First-principles data

LaMg4Rh2 [P42/mnm] by r2SCAN => N(E_F) 0.36 per eV per atom
NiRh2Ga3 [P4/mmm] by r2SCAN (remark: metallic, and in good metals electrons carry most of the heat) => κ_el at room temperature from the Wiedemann–Franz relation 30 W/mK, ratio of bulk to shear moduli (K/G) 3.35, longitudinal elastic wave velocity (v_l) 5.24 km s⁻¹, shear wave velocity 2.42 km s⁻¹, average sound velocity 2.73 km s⁻¹, Debye temperature (Θ_D) 345 K, amorphous limit of the lattice thermal conductivity 1.0 W/mK
titanium pyroarsenate (TiAs2O7) [P21/c] by r2SCAN (remark: without LO-TO splitting) => highest optical phonon frequency at Γ 1000 cm^-1
Ca3Ir4Sn4 [I-42m], Sb substituting for Sn, 1 in 12 by HSE06 => substitution energy -0.40 eV
zircon-type lutetium orthovanadate [I41/amd], ε_[110] = -1%, uniaxial by HSE06+BSE (remark: doubtful) => binding energy of the lowest zero-momentum exciton 1.028 eV, n(589 nm) with excitonic effects 2.199
BaCaIn2Al2Te8 [P422], -3% biaxial strain in (001), no Poisson relaxation by HSE06 => calculated E_gap 1.31 eV
Sr2RhCu [R3m] by r2SCAN+rVV10 => Sr 4d projected DOS at the Fermi level (states/eV per Sr atom) 0.43, Rh 4d projected DOS at the Fermi level (states/eV per Rh atom) 0.69, Cu 3d projected DOS at the Fermi level (states/eV per Cu atom) 0.35
V8Mo [I4/mmm] by r2SCAN => total magnetic moment per atom 0.00 μ_B/atom
copper germanium sulfide (Cu2GeS3) [Imm2] by TM => DOS near E_F (about ±0.4 eV) 0.125 states/eV per atom
Cu4Cd2Zn5Pb [P4/mbm] by a learned potential, on a structure that the potential relaxed and DFT didn't => equilibrium volume V_0 from ML force field relaxation only (no DFT relaxation) 15.76 A^3/atom, E_f (MLIP energy and geometry, not DFT-relaxed) -0.019 eV/atom, ML-potential decomposition energy (negative if stable, structure relaxed by the potential and not by DFT) 77 meV/atom
In4Ga2Bi3 [P-1] by r2SCAN+rVV10 => elastic stiffness C44 14.3 GPa, elastic stiffness C55 2.4 GPa, elastic stiffness C66 7.8 GPa, elastic stiffness C14 8.1 GPa, elastic stiffness C15 0.6 GPa, elastic stiffness C16 -0.2 GPa
Ba2PaSb3 [C2/m] by r2SCAN+rVV10 => energy above hull (E_hull) 0.0 meV/atom, cohesive energy E_c 4.35 eV/atom, density 6.37 g cm⁻³, spin-orbit-corrected formation energy per atom -1.089 eV/atom